Computed values

Q: What does r²SCAN give for IrNi3 (space group R-3m)?
A: The site moments (Ir) is 0.44 μB.

Q: What does r²SCAN give for Ag3LiO6Ru2 (space group C2/m)?
A: The site moments (Ru) is 1.18 μB.

Q: What does r²SCAN give for Co4Ni3Pd (space group C2/m)?
A: The site moments (Pd) is 0.31 μB.

Q: What does r²SCAN+rVV10 give for Rb3Se8SnU3 (space group R-3m)?
A: The site moments (U) is 2.25 μB.

Task: estimate the r²SCAN result for As2CrMo (space group Pmc21).
Answer: site moments (Mo) -0.59 μB and site moments (Cr) 2.75 μB

Q: What does r²SCAN give for IrNi8Sc3 (space group R3m)?
A: The site moments (Ir) is 0.46 μB.

Q: What does r²SCAN give for Ag6F12Hg (space group R-3)?
A: The site moments (Ag) is 0.40 μB and the site moments (Hg) is 0.05 μB.

Task: estimate the r²SCAN+rVV10 result for Te8VZr3 (space group C2/m).
Answer: site moments (V) 1.90 μB